Calculated properties

## hexagonal LiO (space group P-6m2, #187)
OFR2 results
unit cell volume (4 atoms): 32.53 Å³
volume per atom: 8.133 Å³

## HgCd2Te3 (space group P3m1)
PET-OMat-S (machine-learned potential) results
unit cell volume: 219.5 Å³
number of atoms in the cell: 6

## orthorhombic Fe3CoB2 (space group Fmm2, #42)
PBEsol results
unit cell volume (24 atoms): 205.2 Å³

## orthorhombic Mg2TiO4 (space group Pbam, #55)
PBEsol results
unit cell volume: 142.3 Å³
number of formula units Z: 2

## rhombohedral TaVC2 (space group R-3m, #166)
r2SCAN results
unit cell volume (hexagonal axes): 121.7 Å³
number of atoms in the cell: 12

## Rb2LiLuF6 (space group Fm-3m)
HSE06 results
unit cell volume (40 atoms): 626.6 Å³
volume per atom: 15.67 Å³

## CsCl-type MgPd (space group Pm-3m)
SevenNet-0 (machine-learned potential) results
unit cell volume: 32.38 Å³
number of atoms in the cell: 2

## rhombohedral SbAlF6 (space group R-3, #148)
PET-OMat-S (machine-learned potential) results
unit cell volume (hexagonal axes): 360.7 Å³
number of formula units Z: 3

## trigonal Na2PdC2 (space group P-3m1, #164)
r2SCAN results
unit cell volume: 89.55 Å³
number of formula units Z: 1

## TiTaSi2 (space group P2/m)
r2SCAN results
unit cell volume (4 atoms): 61.13 Å³

## orthorhombic perovskite SmFeO3
r²SCAN+U results
unit cell volume: 233.8 Å³
number of atoms in the cell: 20

## hexagonal TaTiC2 (space group P-6m2, #187)
r2SCAN results
unit cell volume: 141.0 Å³
number of formula units Z: 3

## Co2InGe2 (space group C2/m)
r2SCAN results
unit cell volume (10 atoms): 150.6 Å³

## monoclinic Fe2V4O13 (space group P21/c, #14)
r²SCAN+U results
unit cell volume (76 atoms): 1123 Å³
volume per atom: 14.78 Å³

## monoclinic Ba2LaNbSe6 (space group C2/m, #12)
SevenNet-l3i5 (machine-learned potential) results
unit cell volume: 621.8 Å³
number of atoms in the cell: 20

## orthorhombic LaGe3N5 (space group P212121, #19)
r2SCAN results
unit cell volume (36 atoms): 485.3 Å³

## stalderite (TlCuZn2As2S6)
r2SCAN results
unit cell volume: 1054 Å³
number of formula units Z: 4

## In3Ga2N4As (space group R3m)
HISS results
unit cell volume (hexagonal axes, 30 atoms): 466.6 Å³

## tetragonal Cd2OSe (space group I-42d, #122)
r2SCAN results
unit cell volume (16 atoms): 344.8 Å³
volume per atom: 21.55 Å³

## MgLaNi4 (space group F-43m)
r²SCAN+rVV10 results
unit cell volume (24 atoms): 350.4 Å³

## trigonal TiMo2CN2 (space group P-3m1, #164)
PBEsol results
unit cell volume (Z = 1): 58.63 Å³

## Ni6RuZn (space group I41/amd)
r2SCAN results
unit cell volume: 720.6 Å³
number of atoms in the cell: 64
volume per atom: 11.26 Å³

## orthorhombic Sc8In2AlGa (space group Imm2, #44)
PBEsol results
unit cell volume (24 atoms): 510.9 Å³

## tetragonal Mn2Fe3Al4 (space group I4/mmm, #139)
r2SCAN results
unit cell volume (18 atoms): 238.5 Å³

## trigonal YAlP2 (space group P3m1, #156)
PBE results
unit cell volume: 103.4 Å³
number of atoms in the cell: 4

## hexagonal Hf2CSb (space group P63/mmc, #194)
TPSS results
unit cell volume: 138.1 Å³
number of formula units Z: 2
volume per atom: 17.27 Å³

## orthorhombic CuCrO4 (space group Cmcm, #63)
MACE-MPA-0 (machine-learned potential) results
unit cell volume (24 atoms): 301.8 Å³

## triclinic V5P6O24Te (space group P1, #1)
r²SCAN+U results
unit cell volume (36 atoms): 438.1 Å³

## α-Ca(BH4)2 (space group Fddd, #70)
HSE06 results
unit cell volume: 852.7 Å³
number of formula units Z: 8

## Ag2Au (space group I4/mmm)
EAM (force field) results
unit cell volume: 101.2 Å³
number of formula units Z: 2
volume per atom: 16.86 Å³

## tetragonal Ta4Pt2CoNiCu4Al4 (space group I-42m, #121)
PBEsol results
unit cell volume: 448.3 Å³
number of atoms in the cell: 32

## orthorhombic YBeSi2 (space group Cmcm, #63)
r²SCAN+rVV10 results
unit cell volume: 256.5 Å³
number of formula units Z: 4
volume per atom: 16.03 Å³